Simulation summary

When TaNiSb (P6₃/mmc) is calculated with DFT (PBEsol), the ρ0λ along c is 15.14 10⁻¹⁶ Ω m², the Voigt-Reuss-Hill Poisson ratio ν_VRH is 0.384, the polycrystalline longitudinal sound velocity is 4.421 km/s, the vt (polycrystal) is 1.921 km/s and the Debye temperature derived from elastic moduli is 256.9 K.